Computed values

ScSiSe3 in #148, Sb_Se; r²SCAN+rVV10 with HSE06 band edges (remark: further charges may be stable); ZPL position for hole capture by a center of charge -1: 1.30 eV; reorganisation energy λ for hole capture by a centre of charge -1: 0.26 eV; average vibrational quantum for hole capture by a center of charge -1: 30 meV; HR factor S, lower limit (h⁺ capture, charge state -1): 8.4; classical activation energy for non-radiative capture of a hole by the defect with charge -1: 1.08 eV; vertical emission energy for radiative hole capture by the -1 state: 1.05 eV
Ca2Al2O5 in Fmmm, O vacancy, site 8f at 0.25 0.25 0.25; r²SCAN with HSE06 band edges (remark: further charges may be stable); ZPL position for hole capture by a center of charge +1: 2.94 eV; reorganisation energy λ for hole capture by a centre of charge +1: 1.41 eV; average vibrational quantum for hole capture by a center of charge +1: 65 meV; HR factor S, lower limit (h⁺ capture, charge state +1): 21.6; classical activation energy for non-radiative capture of a hole by the defect with charge +1: 0.41 eV; vertical emission energy for radiative hole capture by the +1 state: 1.53 eV
InAlSb2 in #115, v_Sb; r²SCAN+rVV10 with HSE06 band edges (remark: further charges may be stable); zero-phonon line for electron capture in charge state +1: 0.67 eV; lattice relaxation energy for electron capture by the +1 charge state: 0.27 eV; mean phonon energy Eph for capture of an electron by the +1 charge state: 9 meV; lower limit on the Huang–Rhys factor for electron capture by a center of charge +1: 31.2; classical barrier for nonradiative electron capture in the +1 charge state: 0.14 eV; PL band maximum ħω_max for radiative capture of a CBM electron in charge state +1: 0.39 eV
InAl2P3 in #9, Co_In; r²SCAN with HSE06 band edges; zero-phonon line for electron capture in charge state 0: 1.57 eV; lattice relaxation energy for electron capture by the 0 charge state: 0.15 eV; mean phonon energy Eph for capture of an electron by the 0 charge state: 39 meV; lower limit on the Huang–Rhys factor for electron capture by a center of charge 0: 3.8; classical barrier for nonradiative electron capture in the 0 charge state: 3.34 eV; PL band maximum ħω_max for radiative capture of a CBM electron in charge state 0: 1.42 eV
Bi2AsS2 in #12, v_As; r²SCAN+rVV10 with HSE06 band edges; ZPL position for hole capture by a center of charge 0: 0.40 eV; reorganisation energy λ for hole capture by a centre of charge 0: 0.49 eV; average vibrational quantum for hole capture by a center of charge 0: 9 meV; HR factor S, lower limit (h⁺ capture, charge state 0): 55.1; classical activation energy for non-radiative capture of a hole by the defect with charge 0: 0.00 eV
CaAs2O6 in #162, As_i; r²SCAN with HSE06 band edges; ZPL position for hole capture by a center of charge +2: 3.14 eV; reorganisation energy λ for hole capture by a centre of charge +2: 2.15 eV; vertical emission energy for radiative hole capture by the +2 state: 0.99 eV; emission linewidth at 300 K for hole capture by the +2 charge state: 0.87 eV
orthorhombic Sb2Se3 in Pnma, Sb on Se's site, site 4c at 0.37 0.25 0.55; r²SCAN+rVV10 with HSE06 band edges; zero-phonon line for electron capture in charge state 0: 0.83 eV; lattice relaxation energy for electron capture by the 0 charge state: 0.33 eV; mean phonon energy Eph for capture of an electron by the 0 charge state: 14 meV; lower limit on the Huang–Rhys factor for electron capture by a center of charge 0: 23.8; classical barrier for nonradiative electron capture in the 0 charge state: 0.19 eV; PL band maximum ħω_max for radiative capture of a CBM electron in charge state 0: 0.50 eV
α-yttrium fluorosulfide in #129, Mg_Y; r²SCAN with HSE06 band edges (remark: further charges may be stable); zero-phonon line for electron capture in charge state 0: 1.76 eV; lattice relaxation energy for electron capture by the 0 charge state: 0.70 eV; mean phonon energy Eph for capture of an electron by the 0 charge state: 27 meV; lower limit on the Huang–Rhys factor for electron capture by a center of charge 0: 26.0; classical barrier for nonradiative electron capture in the 0 charge state: 0.40 eV; PL band maximum ħω_max for radiative capture of a CBM electron in charge state 0: 1.06 eV
HP-clinoenstatite magnesium metasilicate, N_O, Wyck. 8f, x/a = 0.15, y/b = 0.44, z/c = 0.58; r²SCAN with HSE06 band edges (remark: further charges may be stable); zero-phonon line for electron capture in charge state 0: 4.07 eV; lattice relaxation energy for electron capture by the 0 charge state: 1.38 eV; mean phonon energy Eph for capture of an electron by the 0 charge state: 89 meV; lower limit on the Huang–Rhys factor for electron capture by a center of charge 0: 15.6; classical barrier for nonradiative electron capture in the 0 charge state: 1.31 eV; PL band maximum ħω_max for radiative capture of a CBM electron in charge state 0: 2.69 eV
AlSnSbO6 in P-31c, Si on Sb's site; r²SCAN with HSE06 band edges (remark: further charges may be stable); zero-phonon line for electron capture in charge state 0: 1.88 eV; lattice relaxation energy for electron capture by the 0 charge state: 1.28 eV; mean phonon energy Eph for capture of an electron by the 0 charge state: 67 meV; lower limit on the Huang–Rhys factor for electron capture by a center of charge 0: 19.1; classical barrier for nonradiative electron capture in the 0 charge state: 0.07 eV
Sr2ZnS3 in #62, Sr_Zn; r²SCAN with HSE06 band edges; zero-phonon line for electron capture in charge state +1: 3.05 eV; lattice relaxation energy for electron capture by the +1 charge state: 0.95 eV; mean phonon energy Eph for capture of an electron by the +1 charge state: 26 meV; lower limit on the Huang–Rhys factor for electron capture by a center of charge +1: 36.4; classical barrier for nonradiative electron capture in the +1 charge state: 1.16 eV; PL band maximum ħω_max for radiative capture of a CBM electron in charge state +1: 2.10 eV
zinc-blende silicon carbide, Na_Si; r²SCAN with HSE06 band edges (remark: further charges may be stable); ZPL position for hole capture by a center of charge -1: 1.82 eV; reorganisation energy λ for hole capture by a centre of charge -1: 0.39 eV; average vibrational quantum for hole capture by a center of charge -1: 75 meV; HR factor S, lower limit (h⁺ capture, charge state -1): 5.2; classical activation energy for non-radiative capture of a hole by the defect with charge -1: 1.29 eV; vertical emission energy for radiative hole capture by the -1 state: 1.42 eV
Ba3Si2B6O16 in #2, Si_B, site multiplicity 2, Wyckoff letter i, coordinates 0.32, 0.76, 0.3; r²SCAN with HSE06 band edges; ZPL position for hole capture by a center of charge -2: 6.75 eV; reorganisation energy λ for hole capture by a centre of charge -2: 1.09 eV; average vibrational quantum for hole capture by a center of charge -2: 86 meV; HR factor S, lower limit (h⁺ capture, charge state -2): 12.6; classical activation energy for non-radiative capture of a hole by the defect with charge -2: 7.35 eV; vertical emission energy for radiative hole capture by the -2 state: 5.66 eV
YAM (YAM), v_Y, Wyckoff 4e, x = 0.41, y = 0.63, z = 0.06; r²SCAN with HSE06 band edges; zero-phonon line for electron capture in charge state -2: 4.23 eV; mean phonon energy Eph for capture of an electron by the -2 charge state: 46 meV; PL band maximum ħω_max for radiative capture of a CBM electron in charge state -2: 2.96 eV
Ca3WO6 in R-3, interstitial Ca; r²SCAN with HSE06 band edges (remark: further charges may be stable); ZPL position for hole capture by a center of charge +1: 3.73 eV; reorganisation energy λ for hole capture by a centre of charge +1: 1.15 eV; vertical emission energy for radiative hole capture by the +1 state: 2.59 eV; emission linewidth at 300 K for hole capture by the +1 charge state: 0.71 eV
La3CuSiSe7 in P63, Zr on La's site; r²SCAN+rVV10 with HSE06 band edges; ZPL position for hole capture by a center of charge 0: 1.64 eV; reorganisation energy λ for hole capture by a centre of charge 0: 0.31 eV; average vibrational quantum for hole capture by a center of charge 0: 20 meV; HR factor S, lower limit (h⁺ capture, charge state 0): 15.5; vertical emission energy for radiative hole capture by the 0 state: 1.33 eV